Simulation summary

Compound  Symmetry  Theory  Result
SrCdIn2Sn  I4mm  PBEsol  cell volume 281.1 Å³; number of formula units Z 2
Ag2SeF6  P4_2/mnm, No. 136  HSE06  unit cell volume (18 atoms) 300.2 Å³
Ga4AlAs5 (gallium aluminum arsenide)  Cm, No. 8  PET-OMat-S (machine-learned potential)  volume of the conventional unit cell (20 atoms) 475.3 Å³
YPaN2Te  I4mm  r2SCAN  cell volume (Z = 2) 198.2 Å³